First-principles data

| Formula | Symmetry | Case | Theory | Remark | Result |
|---|---|---|---|---|---|
| SbNO2F6 | Cmmm | - | rev-vdW-DF2 | - | theoretical minimum vertical band gap 3.363 eV |
| film of Pnma ZrPtGe (100) on I4_1/amd YSi2 (101), lattice match 3 | - | - | r2SCAN+rVV10 | - | W_sep 3.43 J/m2; minimum interfacial distance 2.43 Å; ΔΦ (film relative to the substrate) -1.09 eV |
| Ti2Ni2AlBi | I-42d | N replacing Bi, at the chemical potential limit most favorable to the defect | r2SCAN with HSE06 band edges | - | formation energy (charge 0, Fermi level at VBM) 6.38 eV; formation energy (charge -1, Fermi level at VBM) 6.79 eV; formation energy (charge -2, Fermi level at VBM) 7.46 eV; formation energy (charge -3, Fermi level at VBM) 8.27 eV; formation energy (charge -4, Fermi level at VBM) 9.12 eV |
| CaCoN(100) surface | P4_2/mmc | top layer Ca2N, then Co2N, from the bulk band edges | HSE06 hybrid DFT | - | surface IP 3.49 eV |
| V6WSi | Pm-3 | Hf replacing vanadium, 1 in every 24 substituted | r2SCAN+SOC | - | substitutional energy 1.00 eV |
| Ti2Ni2Ga | P4/mbm | (101) surface, 9.6 Å film | DFT (PBEsol) | - | work function Φ 3.70 eV |
| Ba8IrPt3 | R-3m | - | r2SCAN+rVV10 | - | ε_2^inter(0.5 eV) 31; ε_2^inter(0.75 eV) 23; ε_2^inter(1 eV) 15; ε_2^inter(1.25 eV) 10; ε_2^inter(1.5 eV) 9.4; ε_2^inter(2 eV) 6.8 |
| FeV(PO4)2F2 | P-1 | 600 K | r2SCAN+U | - | single-grain lattice thermal conductivity κ_l (a axis, 100 nm grain) 3.4 W/m·K; κ_L along b in a single 100 nm grain 2.6 W/m·K; κ_L ∥ c (within one 100 nm grain) 3.2 W/m·K |
| ThNBr | P4/nmm | - | DFT (PBEsol) | doubtful: it relaxed to a cell whose proportions differ from the given one's by over 8% | average high-frequency dielectric constant 6.582; long-wavelength index of refraction (isotropic average) 2.566; optical anisotropy Δn (n_e − n_o) -0.163 |
| AgZr2S4 | Fd-3m | - | r2SCAN meta-GGA | - | closest Ag–S contact distance 2.48 Å; closest Zr–S contact distance 2.59 Å |
| A15 trimolybdenum silicide | Pm-3n | - | DFT-LDA | - | DOS within ~0.2 eV of E_F 0.493 states/eV per atom |
| TiPd3Zn2 | P4/mmm | - | r2SCAN meta-GGA | - | closest Pd–Zn contact distance 2.63 Å; closest Ti–Pd contact distance 2.76 Å |
| CdNi2AuN | P4/mmm | - | DFT-LDA | doubtful: it includes the strain energy of another functional's geometry | E_f 0.08 eV per atom |
| CsBiBe2Br8 | R-3 | - | r2SCAN+rVV10 | - | density-of-states mass of conduction electrons 5.2 m0; effective density of states for electrons at T = 300 K 3e+20 cm^-3; ΔE to next CB 0.00 eV; effective hole mass 5.7 m0; density-of-states mass m_d* for holes 12 m0; effective density of states in the valence band at 300 K 1.1e+21 cm^-3 |
| NbRuCu | I4mm | - | DFT (PBEsol) | - | stiffness matrix element C13 158.6 GPa; stiffness matrix element C33 364.0 GPa; stiffness matrix element C44 79.43 GPa; unscreened plasma energy averaged over polarisation directions 3.114 eV; Drude plasma frequency for light polarized in the basal plane 2.998 eV; ħω_p,c 3.332 eV |
| NaLi2TaSe4 | P-42m | - | r2SCAN+rVV10 | - | selenium electric field gradient (V_zz) -1.46 ×10²¹ V/m²; EFG asymmetry parameter η at the Se site 0.86 |